Computed values

Calculations on VNi2 (space group Cmcm) with TASK (remark: other calculations of this phase find no net moment) yield a net moment per formula unit of 0.66 μB.
Calculations on B2 MgTl (space group Pm-3m) with DFT (r2SCAN) yield a net moment per formula unit of 0.00 μB.
With DFT (r2SCAN), we obtain for Hg2Si2O5 (space group C2, no. 5) a net moment per formula unit of 0.00 μB.
Calculations on Na2Ti2Bi2O (space group I4/mmm, no. 139) with DFT (r2SCAN) yield a net moment per formula unit of 0.00 μB.
Calculations on TiV5C6 (space group C2/m, no. 12) with DFT (r2SCAN) yield a net moment per formula unit of 0.00 μB.
Calculations on Ti8NiSn2 (space group Cm, no. 8) with DFT (r2SCAN) yield a net moment per formula unit of 0.37 μB.
With DFT (r2SCAN), we obtain for Y3ZrN4 (space group Cmmm) a net moment per formula unit of 0.00 μB.
With DFT (r2SCAN), we obtain for AuThN (space group P4/nmm, no. 129) a net moment per formula unit of 0.00 μB.
Calculations on ThPtGe (space group P-6m2) with DFT-PBEsol yield a net moment per formula unit of 0.00 μB.
With AM05+U, we obtain for VCuBr2F (space group P2/m) (remark: another spin order may be lower) a net moment per formula unit of 3.0 μB.
Calculations on UWB4 (space group Cmmm) with DFT (r2SCAN) (remark: doubtful; other calculations of this phase find no net moment) yield a net moment per formula unit of 1.87 μB.
Calculations on ScTi (space group Pmmn, no. 59) with DFT (r2SCAN) yield a net moment per formula unit of 0.00 μB.